WMoSe2S2 (Pmma) by r2SCAN+rVV10 → net magnetic moment 0.00 μB per formula unit
Ba12Pd6In (Im-3) by DFT-r2SCAN → net magnetic moment 3.08 μB/formula unit
MnAlI3 (R-3) by r2SCAN+U+rVV10 → total magnetic moment 0.00 μB per formula unit
LuNi2B2C (I4/mmm) by vdW-DF-cx → magnetic moment per formula unit 0.00 μB
Eu11Cd6Sb12 (C2/m) by r2SCAN+rVV10 → magnetic moment 76.95 μB per formula unit
Al2Se3 (Cc) by r2SCAN+rVV10 → net magnetic moment 0.00 μB/formula unit
Ta2RuH (Immm) by rev-vdW-DF2 → magnetic moment 0.00 μB/formula unit
LiMnCrF6 (P2/c) by DFT-PBE → magnetic moment per formula unit 8.00 μB
CNBr3 (Pnma) by HSE06+D3 → total magnetic moment per formula unit 0.00 μB
FeIrCuZn (F-43m) by optB88-vdW (remark: another spin order may be lower) → total spin moment 3.18 μB per formula unit
BaGa4O7 (C2/c) by DFT-HSE06 → magnetic moment 0.00 μB/formula unit
Mn2FeCoNi12 (Pmmm) by DFT-PBEsol (remark: another spin order may be lower) → total magnetic moment per formula unit 18.50 μB
Ag3GeTe4 (Pm-3m) by r2SCAN+rVV10 → total spin moment 0.00 μB/formula unit
Na2PtS2 (Cmc21) by DFT-HSE06 → total spin moment 0.00 μB/formula unit
Fe2CrMn (Fm-3m) by PBEsol+SOC (remark: doubtful; another spin order may be lower) → net magnetic moment 5.20 μB per formula unit
Hf2VS4Se2 (C2/m) by r2SCAN+D3(BJ) (remark: another spin order may be lower) → total magnetic moment per formula unit 1.02 μB
Zr2MoTc (Fm-3m) by r2SCAN+rVV10 → net magnetic moment 0.00 μB per formula unit
Os2AlInO8 (P-1) by DFT-HSE06 (remark: another spin order may be lower) → total spin moment 2.00 μB per formula unit
CrVTe4 (P2/m) by rev-vdW-DF2 → magnetic moment 3.61 μB per formula unit
KLu2Zn4Ge2 (P-3m1) by DFT-r2SCAN → magnetic moment 0.00 μB per formula unit
Hf2B2N (P63/mmc) by DFT-r2SCAN → magnetic moment 0.00 μB/formula unit
ErS2 (P4/nmm) by DFT-r2SCAN (remark: 4f moments left out) → net magnetic moment per f.u. 0.00 μ_B
LaAc3Cr4O12 (Pm) by r2SCAN+U → total magnetic moment 0.00 μB/formula unit
Ruddlesden–Popper Sr3V2O7 (I4/mmm) by PBE+U → net moment per formula unit 0.00 μB
CrAs (Pnma) by PBE+D3 (remark: in its own antiferromagnetic order) → magnetic moment per formula unit 0.00 μB
Cu2SnGeO6 (Pmm2) by v2-sregTM (remark: not the ground state) → magnetic moment 2.00 μB/formula unit
TlTi3S6 (C2/m) by DFT-r2SCAN (remark: the magnetic order is undecided) → total spin moment 0.84 μB/formula unit
Co5F12 (P-1) by r2SCAN+U (remark: the magnetic order is undecided) → total magnetic moment per formula unit 9.00 μB
NdTaO4 (P2/c) by r2SCANh (remark: other calculations of this phase find no net moment) → magnetic moment 3.0 μB per formula unit
Li6FeO4 (P1) by DFT-r2SCAN (remark: another spin order may be lower) → net magnetic moment 4.00 μB per formula unit
Sc2Mn3Rh (P63/mmc) by DFT-r2SCAN → magnetic moment per formula unit 2.47 μB
IrCu (Pm-3m) by RPBE (remark: doubtful; another spin order may be lower) → total spin moment 0.71 μB/formula unit